BeHgZn2S4 (R3m), +1.5% uniaxial strain along [1-100], other dimensions held
functional: PBEsol
lowest ω$_{opt}$(Γ) (< 0 if imaginary): 30.02 1/cm

NbCo$_{5}$ (Cmmm)
functional: MACE-MPA-0 (machine-learned potential)
lowest ω$_{opt}$(Γ) (< 0 if imaginary): 130.0 1/cm

LiLa$_{2}$CuO$_{2}$S$_{2}$ (P-4m2), (100) plane strained biaxially by -0.8%
functional: r²SCAN+D4
lowest ω$_{opt}$(Γ) (< 0 if imaginary): 75.23 1/cm
orientationally averaged electronic relative permittivity ε$_{r}$,∞: 5.821
mean long-wavelength refractive index: 2.413

ZnO (P3m1)
functional: r2SCAN
lowest ω$_{opt}$(Γ) (< 0 if imaginary): 38.05 1/cm